Calculated properties

PtPN3 (space group Amm2, #38) / PBEsol / computed band gap 0.00 eV
RbHgRhCl6 (space group Imma, #74) / r2SCAN+rVV10 / computed band gap 0.94 eV
Ru2PtBe (space group P4mm) / PBEsol / computed band gap 0.00 eV
fluorite-type barium chloride, P = 2 GPa / LDA / computed band gap 5.32 eV
NaLaMn2O6 (space group Imma, #74) / PBE / computed band gap 0.00 eV
antifluorite Li2Te (space group Fm-3m), at 4.5 GPa / PBEsol+D3(BJ) / computed band gap 2.06 eV
rhombohedral LaAlO3 (space group R-3c), at 4.5 GPa / r²SCAN / computed band gap 4.54 eV [expt.: LaAlO3 (perovskite, R-3c) at ambient pressure: band gap = 5.6 eV]
NbV2O6(PO4) (space group P4/n) / DD-r2SCANH with spin-orbit coupling / computed band gap 3.28 eV